SnGe12Si3 in Pm by DFT-HSE06 → calculated widest band gap in the vicinity of the Fermi level 0.651 eV, calculated E_LUMO − E_HOMO 0.651 eV
Rh6Ni2Cr3 in No. 2 by DFT-r2SCAN → Drude plasma frequency 2.53 eV, √⟨v_F²⟩ 1.81 ×10⁵ m/s, resistivity–mean free path product (ρλ) 15.5 ×10⁻¹⁶ Ω m², lowest Drude plasma frequency 2.25 eV, largest intraband plasma frequency 2.83 eV, ρ × λ (best axis) 13.4 ×10⁻¹⁶ Ω m²
Mn4RhAl in Amm2 by DFT-r2SCAN → bulk modulus 108 GPa
CuSrNaF6 in No. 149, Na(i)⁰ defect, 27-atom cell, from the pure elements by DFT-r2SCAN (remark: doubtful) → defect formation enthalpy ΔH_f -3.46 eV
In9Ru4Y11 in No. 65 by DFT-r2SCAN → calculated E_g 0.00 eV
Na3Ac2PuSe6 in C2/m by r²SCAN+rVV10 → formation energy -1.91 eV/atom
InMg2LaSi in No. 107 by DFT-r2SCAN → G-modulus 34.0 GPa, Young's modulus of elasticity 85.5 GPa, Poisson coefficient 0.26, volumetric mass density 4.57 g/cc, bulk modulus under hydrostatic loading 58.6 GPa, Ranganathan–Ostoja-Starzewski anisotropy index 0.31
Ti5Al2N3 in No. 166 by DFT-r2SCAN → bare intraband plasma frequency ħω_p 2.93 eV, lowest unscreened intraband plasma energy over electric-field directions 2.28 eV, position of the lowest plasmon resonance 15.99 eV, negative of the ratio of the real to the imaginary part of the permittivity at 633 nm 0.02, solar absorptance of an opaque sample 44 %, luminous transmittance of a 10 nm thick film 23 %
ScCu2AgGa2 in P-3m1 by DFT-r2SCAN → formation energy -0.28 eV/atom
indium arsenide (001) contacted by TiPt3 by r²SCAN with HSE06 band edges (remark: this method failed its lab check) → φ_Bn -0.26 eV, φ_Bp 0.51 eV
Pm-3m NbRh3(100) on I4/mmm Pt2Si(100) by r²SCAN+rVV10 → W_sep 4.37 J/m2, minimum interfacial distance 2.35 Å, ΔΦ (NbRh3 relative to Pt2Si) -0.52 eV
Ni4AlSi in C2/m by DFT-r2SCAN → reflectivity at 450 nm 40 %, reflectivity at 550 nm 50 %, reflectivity at 633 nm 57 %, reflectivity at 650 nm 58 %